Crystal & Symmetry & Case & Method & Result \\
\hline
ordered In$_{0.5}$Ga$_{0.5}$Se & P$\bar{6}$m2 & temperature: 300, mass of: Ga, mass: 114.8 & Boltzmann equation in r2SCAN+rVV10, with Ga's mass set to 114.8 & relative coherence contribution to the lattice thermal conductivity at room temperature (BTE, r2SCAN, one element's mass changed) 0.36 %; relative weight of four-phonon processes in the scattering of heat-conducting phonons at room temperature after changing the mass of one atomic species (r2SCAN Boltzmann transport) 12.3 %; phonon mean free path at 50% cumulative lattice thermal conductivity at room temperature (BTE, r2SCAN, one element's mass changed) 85.6 nm; BTE-calculated LTC along the a axis at room temperature using r2SCAN with one element assigned a different mass 12.99 W/(m·K); κ$_{L}$ along b at room temperature (r2SCAN, phonon BTE, modified mass for one element) 12.99 W/(m·K); r²SCAN Boltzmann transport lattice thermal conductivity κ$_{lat}$ along c at room temperature with an artificial mass for one element 0.94 W/(m·K) \\
CuPt-type In$_{0.5}$Ga$_{0.5}$P & - & substitutional magnesium impurity at the gallium site & r2SCAN with HSE06 band edges & (0/1−) level relative to the valence band maximum 0.04 eV; (0/1−) level's depth below the conduction band minimum 1.45 eV \\